Calculated properties

Crystal & Symmetry & Method & Remark & Result \\
\hline
rhombohedral Mo$_2$V$_2$O$_{11}$ & R$\bar{3}$m, rhombohedral & HSE06+SOC & - & intrinsic σ/τ at 900 K 0.00030 ×10¹⁸ per Ω m s \\
triclinic SnCdGeAsP & P1, triclinic & r2SCAN+SOC & The undoped crystal's own electrons and holes change the coefficient by 10 μV/K or more up to 10²⁰ per cm³ at 300 K, up to 10²⁰ at 600 K and up to 10²⁰ at 900 K, and the second set's often at heavier doping and lower temperature too. Those values, of which some even have their sign reversed, hang on the overlap, and on giving electrons and holes the same relaxation time. r2SCAN can close a real gap. HSE06 gives these bands a gap of 0.04 eV & intrinsic conductivity per unit relaxation time (σ/τ) along the best-conducting principal axis at room temperature 9.7 ×10¹⁸ per Ω m s; intrinsic conductivity per unit relaxation time (σ/τ) along the best-conducting principal axis at T = 600 K 13 ×10¹⁸ per Ω m s; intrinsic conductivity per unit relaxation time (σ/τ) along the best-conducting principal axis at T = 900 K 18 ×10¹⁸ per Ω m s; undoped electrical conductivity over relaxation time along the second principal axis at room temperature 6.3 ×10¹⁸ per Ω m s; undoped electrical conductivity over relaxation time along the second principal axis at 600 K 9.4 ×10¹⁸ per Ω m s; undoped electrical conductivity over relaxation time along the second principal axis at 900 K 14 ×10¹⁸ per Ω m s \\
MgZnTe2 & P3m1 & r2SCAN+SOC & - & intrinsic σ/τ at 900 K 0.00019 ×10¹⁸ per Ω m s \\
β′-As$_2$Te$_3$ & - & r2SCAN+SOC & The undoped crystal's own electrons and holes change the coefficient by 10 μV/K or more up to 10¹⁹ per cm³ at 600 K and up to 10²⁰ at 900 K, and the second set's often at heavier doping and lower temperature too. Those values, of which some even have their sign reversed, hang on the gap, and on giving electrons and holes the same relaxation time. r2SCAN usually makes a gap too narrow. In the DFT code and without spin-orbit coupling, HSE06 gives these bands a gap of 0.62 eV & electrical conductivity divided by relaxation time (undoped, third-best conducting axis, 300 K) 0.0056 ×10¹⁸ per Ω m s; electrical conductivity divided by relaxation time (undoped, third-best conducting axis, 600 K) 0.31 ×10¹⁸ per Ω m s; electrical conductivity divided by relaxation time (undoped, third-best conducting axis, 900 K) 1.5 ×10¹⁸ per Ω m s \\
orthorhombic PdNa$_2$Se$_2$ & Cmc2$_1$, orthorhombic & HSE06+SOC & - & intrinsic a-axis conductivity normalised by the relaxation time τ at 900 K 0.0021 ×10¹⁸ per Ω m s; intrinsic b-axis conductivity normalised by the relaxation time τ at 900 K 0.00035 ×10¹⁸ per Ω m s; undoped electrical conductivity over relaxation time along the c axis at 900 K 0.00076 ×10¹⁸ per Ω m s \\
orthorhombic IrGeP & Pmn2$_1$, orthorhombic & r2SCAN+SOC & The undoped crystal's own electrons and holes change the coefficient by 10 μV/K or more up to 10¹⁸ per cm³ at 300 K, up to 10¹⁹ at 600 K and up to 10²⁰ at 900 K, and the second set's often at heavier doping and lower temperature too. Those values hang on the gap, and on giving electrons and holes the same relaxation time. r2SCAN usually makes a gap too narrow. HSE06 gives these bands a gap of 0.45 eV & intrinsic a-axis conductivity normalised by the relaxation time τ at room temperature 0.065 ×10¹⁸ per Ω m s; intrinsic a-axis conductivity normalised by the relaxation time τ at 600 K 0.85 ×10¹⁸ per Ω m s; intrinsic a-axis conductivity normalised by the relaxation time τ at 900 K 3.1 ×10¹⁸ per Ω m s; intrinsic b-axis conductivity normalised by the relaxation time τ at room temperature 0.079 ×10¹⁸ per Ω m s; intrinsic b-axis conductivity normalised by the relaxation time τ at 600 K 1.1 ×10¹⁸ per Ω m s; intrinsic b-axis conductivity normalised by the relaxation time τ at 900 K 4.1 ×10¹⁸ per Ω m s \\
monoclinic Y$_4$C$_7$ & P2$_1$/c, monoclinic & r2SCAN+SOC & The undoped crystal's own electrons and holes change the coefficient by 10 μV/K or more up to 10¹⁹ per cm³ at 900 K, and the second set's often at heavier doping and lower temperature too. Those values hang on the gap, and on giving electrons and holes the same relaxation time. r2SCAN usually makes a gap too narrow. HSE06 gives these bands a gap of 1.19 eV & intrinsic conductivity per unit relaxation time (σ/τ) along the best-conducting principal axis at T = 600 K 0.0026 ×10¹⁸ per Ω m s; intrinsic conductivity per unit relaxation time (σ/τ) along the best-conducting principal axis at T = 900 K 0.079 ×10¹⁸ per Ω m s; undoped electrical conductivity over relaxation time along the second principal axis at 600 K 0.0020 ×10¹⁸ per Ω m s; undoped electrical conductivity over relaxation time along the second principal axis at 900 K 0.050 ×10¹⁸ per Ω m s; electrical conductivity divided by relaxation time (undoped, third-best conducting axis, 600 K) 0.0016 ×10¹⁸ per Ω m s; electrical conductivity divided by relaxation time (undoped, third-best conducting axis, 900 K) 0.044 ×10¹⁸ per Ω m s \\
orthorhombic NiW$_2$B$_2$ & Immm, orthorhombic & HSE06+SOC & - & undoped electrical conductivity over relaxation time along the c axis at room temperature 30 ×10¹⁸ per Ω m s; undoped electrical conductivity over relaxation time along the c axis at 600 K 42 ×10¹⁸ per Ω m s; undoped electrical conductivity over relaxation time along the c axis at 900 K 58 ×10¹⁸ per Ω m s \\
tetragonal YAsOSe$_2$ & P4/nmm, tetragonal & r2SCAN+SOC & The undoped crystal's own electrons and holes change the coefficient by 10 μV/K or more up to 10¹⁸ per cm³ at 300 K, up to 10¹⁹ at 600 K and up to 10²⁰ at 900 K, and the second set's often at heavier doping and lower temperature too. Those values, of which some even have their sign reversed, hang on the gap, and on giving electrons and holes the same relaxation time. r2SCAN usually makes a gap too narrow & intrinsic σ/τ at 600 K 7.2 ×10¹⁸ per Ω m s; intrinsic σ/τ at 900 K 18 ×10¹⁸ per Ω m s \\
triclinic BaSbSe$_2$F & P$\bar{1}$, triclinic & r2SCAN+SOC & The undoped crystal's own electrons and holes change the coefficient by 10 μV/K or more up to 10¹⁸ per cm³ at 900 K, and the second set's often at heavier doping and lower temperature too. Those values hang on the gap, and on giving electrons and holes the same relaxation time. r2SCAN usually makes a gap too narrow. HSE06 gives these bands a gap of 1.77 eV & intrinsic conductivity per unit relaxation time (σ/τ) along the best-conducting principal axis at T = 900 K 0.0076 ×10¹⁸ per Ω m s; undoped electrical conductivity over relaxation time along the second principal axis at 900 K 0.0030 ×10¹⁸ per Ω m s \\
tetragonal SnBeAg$_2$S$_4$ & I$\bar{4}$2m, tetragonal & r2SCAN+SOC & The undoped crystal's own electrons and holes change the coefficient by 10 μV/K or more up to 10¹⁹ per cm³ at 900 K, and the second set's often at heavier doping and lower temperature too. Those values, of which some even have their sign reversed, hang on the gap, and on giving electrons and holes the same relaxation time. r2SCAN usually makes a gap too narrow. HSE06 gives these bands a gap of 1.45 eV & intrinsic a-axis conductivity normalised by the relaxation time τ at 600 K 0.0039 ×10¹⁸ per Ω m s; intrinsic a-axis conductivity normalised by the relaxation time τ at 900 K 0.093 ×10¹⁸ per Ω m s; undoped electrical conductivity over relaxation time along the c axis at 600 K 0.0021 ×10¹⁸ per Ω m s; undoped electrical conductivity over relaxation time along the c axis at 900 K 0.047 ×10¹⁸ per Ω m s \\
BiInS3 & P21/m & HSE06+SOC & - & intrinsic conductivity per unit relaxation time (σ/τ) along the best-conducting principal axis at T = 900 K 0.0033 ×10¹⁸ per Ω m s; undoped electrical conductivity over relaxation time along the second principal axis at 900 K 0.0021 ×10¹⁸ per Ω m s; electrical conductivity divided by relaxation time (undoped, third-best conducting axis, 900 K) 0.00067 ×10¹⁸ per Ω m s \\
anti-Ruddlesden-Popper Bi$_2$Ba$_4$O & - & r2SCAN+SOC & The undoped crystal's own electrons and holes change the coefficient by 10 μV/K or more up to 10¹⁸ per cm³ at 600 K and up to 10¹⁹ at 900 K, and the second set's often at heavier doping and lower temperature too. Those values hang on the gap, and on giving electrons and holes the same relaxation time. r2SCAN usually makes a gap too narrow. HSE06 gives these bands a gap of 0.48 eV & intrinsic σ/τ at room temperature 0.0010 ×10¹⁸ per Ω m s; intrinsic σ/τ at 600 K 0.087 ×10¹⁸ per Ω m s; intrinsic σ/τ at 900 K 0.48 ×10¹⁸ per Ω m s \\
trigonal Mo$_2$WTe$_4$Se$_2$ & P3m1, trigonal & HSE06+SOC & - & intrinsic σ/τ at 600 K 0.0066 ×10¹⁸ per Ω m s; intrinsic σ/τ at 900 K 0.11 ×10¹⁸ per Ω m s \\
rhombohedral CaSr$_8$P$_6$ & R$\bar{3}$, rhombohedral & r2SCAN+SOC & The undoped crystal's own electrons and holes change the coefficient by 10 μV/K or more up to 10¹⁸ per cm³ at 900 K, and the second set's often at heavier doping and lower temperature too. Those values hang on the gap, and on giving electrons and holes the same relaxation time. r2SCAN usually makes a gap too narrow. HSE06 gives these bands a gap of 1.23 eV & intrinsic σ/τ at 600 K 0.00072 ×10¹⁸ per Ω m s; intrinsic σ/τ at 900 K 0.025 ×10¹⁸ per Ω m s \\
BaLaCuSe3 & Cmcm & HSE06+SOC & - & intrinsic σ/τ at 900 K 4.7e-05 ×10¹⁸ per Ω m s \\
InSb2Se & C2/m & r2SCAN+SOC & The undoped crystal's own electrons and holes change the coefficient by 10 μV/K or more up to 10¹⁹ per cm³ at 300 K, up to 10²⁰ at 600 K and up to 10²⁰ at 900 K, and the second set's often at heavier doping and lower temperature too. Those values hang on the overlap, and on giving electrons and holes the same relaxation time. r2SCAN can close a real gap. HSE06 gives these bands a gap of 0.17 eV & intrinsic conductivity per unit relaxation time (σ/τ) along the best-conducting principal axis at room temperature 3.3 ×10¹⁸ per Ω m s; intrinsic conductivity per unit relaxation time (σ/τ) along the best-conducting principal axis at T = 600 K 8.5 ×10¹⁸ per Ω m s; intrinsic conductivity per unit relaxation time (σ/τ) along the best-conducting principal axis at T = 900 K 16 ×10¹⁸ per Ω m s; undoped electrical conductivity over relaxation time along the second principal axis at room temperature 0.64 ×10¹⁸ per Ω m s; undoped electrical conductivity over relaxation time along the second principal axis at 600 K 1.7 ×10¹⁸ per Ω m s; undoped electrical conductivity over relaxation time along the second principal axis at 900 K 3.5 ×10¹⁸ per Ω m s \\
orthorhombic ZnLaCsTe$_3$ & Cmcm, orthorhombic & r2SCAN+SOC & - & intrinsic a-axis conductivity normalised by the relaxation time τ at 900 K 0.00024 ×10¹⁸ per Ω m s; intrinsic b-axis conductivity normalised by the relaxation time τ at 900 K 1.9e-05 ×10¹⁸ per Ω m s; undoped electrical conductivity over relaxation time along the c axis at 900 K 5.9e-05 ×10¹⁸ per Ω m s \\
tetragonal SnIn$_2$ZnAs$_4$ & I$\bar{4}$2m, tetragonal & r2SCAN+SOC & The undoped crystal's own electrons and holes change the coefficient by 10 μV/K or more up to 10¹⁸ per cm³ at 300 K, up to 10¹⁹ at 600 K and up to 10¹⁹ at 900 K, and the second set's often at heavier doping and lower temperature too. Those values, of which some even have their sign reversed, hang on the gap, and on giving electrons and holes the same relaxation time. r2SCAN usually makes a gap too narrow. HSE06 gives these bands a gap of 0.49 eV & intrinsic σ/τ at room temperature 0.063 ×10¹⁸ per Ω m s; intrinsic σ/τ at 600 K 0.48 ×10¹⁸ per Ω m s; intrinsic σ/τ at 900 K 1.2 ×10¹⁸ per Ω m s \\
SrCaSn2Te4 & P2/m & r2SCAN+SOC & - & intrinsic σ/τ at 600 K 2.8e-05 ×10¹⁸ per Ω m s; intrinsic σ/τ at 900 K 0.0026 ×10¹⁸ per Ω m s \\
orthorhombic K$_2$S$_3$ & Cmc2$_1$, orthorhombic & r2SCAN+SOC & - & intrinsic a-axis conductivity normalised by the relaxation time τ at 900 K 0.0016 ×10¹⁸ per Ω m s; intrinsic b-axis conductivity normalised by the relaxation time τ at 900 K 9.9e-05 ×10¹⁸ per Ω m s; undoped electrical conductivity over relaxation time along the c axis at 900 K 0.00078 ×10¹⁸ per Ω m s \\
rhombohedral HfIn$_3$Y$_3$Se$_8$ & R$\bar{3}$m, rhombohedral & r2SCAN+SOC & The undoped crystal's own electrons and holes change the coefficient by 10 μV/K or more up to 10¹⁸ per cm³ at 600 K and up to 10¹⁹ at 900 K, and the second set's often at heavier doping and lower temperature too. Those values hang on the gap, and on giving electrons and holes the same relaxation time. r2SCAN usually makes a gap too narrow. HSE06 gives these bands a gap of 0.60 eV & intrinsic a-axis conductivity normalised by the relaxation time τ at room temperature 0.0024 ×10¹⁸ per Ω m s; intrinsic a-axis conductivity normalised by the relaxation time τ at 600 K 0.15 ×10¹⁸ per Ω m s; intrinsic a-axis conductivity normalised by the relaxation time τ at 900 K 0.71 ×10¹⁸ per Ω m s; undoped electrical conductivity over relaxation time along the c axis at room temperature 0.0039 ×10¹⁸ per Ω m s; undoped electrical conductivity over relaxation time along the c axis at 600 K 0.24 ×10¹⁸ per Ω m s; undoped electrical conductivity over relaxation time along the c axis at 900 K 1.1 ×10¹⁸ per Ω m s \\
trigonal ZnCdSeS & P3m1, trigonal & r2SCAN+SOC & The undoped crystal's own electrons and holes change the coefficient by 10 μV/K or more up to 10¹⁸ per cm³ at 900 K, and the second set's often at heavier doping and lower temperature too. Those values hang on the gap, and on giving electrons and holes the same relaxation time. r2SCAN usually makes a gap too narrow. HSE06 gives these bands a gap of 1.53 eV & intrinsic σ/τ at 600 K 0.00015 ×10¹⁸ per Ω m s; intrinsic σ/τ at 900 K 0.0080 ×10¹⁸ per Ω m s \\
hexagonal PdDySb & P6$_3$mc, hexagonal & r2SCAN+SOC & The undoped crystal's own electrons and holes change the coefficient by 10 μV/K or more up to 10²⁰ per cm³ at 300 K, up to 10²⁰ at 600 K and up to 10²⁰ at 900 K, and the second set's often at heavier doping and lower temperature too. Those values, of which some even have their sign reversed, hang on the overlap, and on giving electrons and holes the same relaxation time. In the DFT code and without spin-orbit coupling, HSE06 gives these bands no gap & intrinsic σ/τ at room temperature 22 ×10¹⁸ per Ω m s; intrinsic σ/τ at 600 K 26 ×10¹⁸ per Ω m s; intrinsic σ/τ at 900 K 30 ×10¹⁸ per Ω m s \\
monoclinic Mg$_2$Ba$_2$Sb$_3$ & C2/m, monoclinic & HSE06+SOC & - & intrinsic conductivity per unit relaxation time (σ/τ) along the best-conducting principal axis at T = 600 K 0.022 ×10¹⁸ per Ω m s; intrinsic conductivity per unit relaxation time (σ/τ) along the best-conducting principal axis at T = 900 K 0.30 ×10¹⁸ per Ω m s; undoped electrical conductivity over relaxation time along the second principal axis at 600 K 0.010 ×10¹⁸ per Ω m s; undoped electrical conductivity over relaxation time along the second principal axis at 900 K 0.13 ×10¹⁸ per Ω m s; electrical conductivity divided by relaxation time (undoped, third-best conducting axis, 600 K) 0.0018 ×10¹⁸ per Ω m s; electrical conductivity divided by relaxation time (undoped, third-best conducting axis, 900 K) 0.023 ×10¹⁸ per Ω m s \\
Cu2P7 & C2/m & r2SCAN+SOC & The undoped crystal's own electrons and holes change the coefficient by 10 μV/K or more up to 10¹⁸ per cm³ at 900 K, and the second set's often at heavier doping and lower temperature too. Those values hang on the gap, and on giving electrons and holes the same relaxation time. r2SCAN usually makes a gap too narrow & intrinsic σ/τ at 600 K 0.0020 ×10¹⁸ per Ω m s; intrinsic σ/τ at 900 K 0.048 ×10¹⁸ per Ω m s \\
monoclinic SnY$_2$Te$_4$ & C2/m, monoclinic & r2SCAN+SOC & The undoped crystal's own electrons and holes change the coefficient by 10 μV/K or more up to 10¹⁸ per cm³ at 600 K and up to 10¹⁹ at 900 K, and the second set's often at heavier doping and lower temperature too. Those values, of which some even have their sign reversed, hang on the gap, and on giving electrons and holes the same relaxation time. r2SCAN usually makes a gap too narrow. HSE06 gives these bands a gap of 0.77 eV & electrical conductivity divided by relaxation time (undoped, third-best conducting axis, 300 K) 3.8e-05 ×10¹⁸ per Ω m s; electrical conductivity divided by relaxation time (undoped, third-best conducting axis, 600 K) 0.026 ×10¹⁸ per Ω m s; electrical conductivity divided by relaxation time (undoped, third-best conducting axis, 900 K) 0.28 ×10¹⁸ per Ω m s \\
rhombohedral ScBiS$_3$ & R3c, rhombohedral & r2SCAN+SOC & The undoped crystal's own electrons and holes change the coefficient by 10 μV/K or more up to 10¹⁸ per cm³ at 900 K, and the second set's often at heavier doping and lower temperature too. Those values hang on the gap, and on giving electrons and holes the same relaxation time. r2SCAN usually makes a gap too narrow. HSE06 gives these bands a gap of 1.61 eV & intrinsic σ/τ at 600 K 7e-05 ×10¹⁸ per Ω m s; intrinsic σ/τ at 900 K 0.0059 ×10¹⁸ per Ω m s \\
hexagonal SnZnCa & P6$_3$mc, hexagonal & r2SCAN+SOC & The undoped crystal's own electrons and holes change the coefficient by 10 μV/K or more up to 10²⁰ per cm³ at 300 K, up to 10²⁰ at 600 K and up to 10²⁰ at 900 K, and the second set's often at heavier doping and lower temperature too. Those values, of which some even have their sign reversed, hang on the overlap, and on giving electrons and holes the same relaxation time. r2SCAN can close a real gap & intrinsic a-axis conductivity normalised by the relaxation time τ at room temperature 64 ×10¹⁸ per Ω m s; intrinsic a-axis conductivity normalised by the relaxation time τ at 600 K 67 ×10¹⁸ per Ω m s; intrinsic a-axis conductivity normalised by the relaxation time τ at 900 K 72 ×10¹⁸ per Ω m s; undoped electrical conductivity over relaxation time along the c axis at room temperature 33 ×10¹⁸ per Ω m s; undoped electrical conductivity over relaxation time along the c axis at 600 K 34 ×10¹⁸ per Ω m s; undoped electrical conductivity over relaxation time along the c axis at 900 K 37 ×10¹⁸ per Ω m s \\
monoclinic KSe$_3$ & C2, monoclinic & r2SCAN+SOC & The undoped crystal's own electrons and holes change the coefficient by 10 μV/K or more up to 10¹⁸ per cm³ at 600 K and up to 10¹⁹ at 900 K, and the second set's often at heavier doping and lower temperature too. Those values, of which some even have their sign reversed, hang on the gap, and on giving electrons and holes the same relaxation time. r2SCAN usually makes a gap too narrow. HSE06 gives these bands a gap of 1.12 eV & intrinsic σ/τ at room temperature 6.7e-06 ×10¹⁸ per Ω m s; intrinsic σ/τ at 600 K 0.010 ×10¹⁸ per Ω m s; intrinsic σ/τ at 900 K 0.15 ×10¹⁸ per Ω m s \\
Zr2Ru3Sb2 & R3m & r2SCAN+SOC & The undoped crystal's own electrons and holes change the coefficient by 10 μV/K or more up to 10¹⁸ per cm³ at 600 K and up to 10¹⁹ at 900 K, and the second set's often at heavier doping and lower temperature too. Those values hang on the gap, and on giving electrons and holes the same relaxation time. HSE06 gives these bands a gap of 1.15 eV & intrinsic a-axis conductivity normalised by the relaxation time τ at 600 K 0.020 ×10¹⁸ per Ω m s; intrinsic a-axis conductivity normalised by the relaxation time τ at 900 K 0.38 ×10¹⁸ per Ω m s; undoped electrical conductivity over relaxation time along the c axis at 600 K 0.016 ×10¹⁸ per Ω m s; undoped electrical conductivity over relaxation time along the c axis at 900 K 0.29 ×10¹⁸ per Ω m s \\
löllingite-type RuAs$_2$ & - & r2SCAN+SOC & The undoped crystal's own electrons and holes change the coefficient by 10 μV/K or more up to 10¹⁸ per cm³ at 600 K and up to 10²⁰ at 900 K, and the second set's often at heavier doping and lower temperature too. Those values hang on the gap, and on giving electrons and holes the same relaxation time. r2SCAN usually makes a gap too narrow. HSE06 gives these bands a gap of 0.97 eV & intrinsic a-axis conductivity normalised by the relaxation time τ at room temperature 6.2e-05 ×10¹⁸ per Ω m s; intrinsic a-axis conductivity normalised by the relaxation time τ at 600 K 0.056 ×10¹⁸ per Ω m s; intrinsic a-axis conductivity normalised by the relaxation time τ at 900 K 0.68 ×10¹⁸ per Ω m s; intrinsic b-axis conductivity normalised by the relaxation time τ at room temperature 3.6e-05 ×10¹⁸ per Ω m s; intrinsic b-axis conductivity normalised by the relaxation time τ at 600 K 0.033 ×10¹⁸ per Ω m s; intrinsic b-axis conductivity normalised by the relaxation time τ at 900 K 0.47 ×10¹⁸ per Ω m s \\